Calculated properties

formula; system; theory; defect formation enthalpy with the Fermi energy at midgap [eV]
2H-Te2W; substitutional vanadium impurity at the W site, optimal growth conditions for forming the defect; r²SCAN+rVV10 with HSE06 band edges; 0.49